cubic V$_3$SnN in #221 | PET-MAD-S 1.6 (machine-learned potential) | unit-cell volume: 64.26 Å³ | number of atoms in the cell: 5 | volume per atom: 12.85 Å³
orthorhombic AlTeI in #62 | r²SCAN | unit-cell volume (Z = 4): 450.2 Å³ | volume per atom: 37.52 Å³
Al4AsSbBi2 in P2/m | HSE06 | unit-cell volume: 185.5 Å³ | number of formula units Z: 1
hexagonal PtAg$_{15}$ in #187 | GFN1-xTB (tight binding) | unit-cell volume (16 atoms): 301.0 Å³
ZrGeSi2O8 in Imm2 | rigid-ion Morse (force field) | unit-cell volume (24 atoms): 235.5 Å³ | volume per atom: 9.815 Å³
tetragonal WPt$_2$Ni in #139 | TPSS | unit-cell volume (8 atoms): 112.4 Å³
Sc4TiRh5 in P4/mmm | r²SCAN | unit-cell volume (10 atoms): 162.0 Å³ | volume per atom: 16.20 Å³
rhombohedral bismuth oxide fluoride in #166 | PBEsol | unit-cell volume (hexagonal axes): 274.8 Å³ | number of formula units Z: 6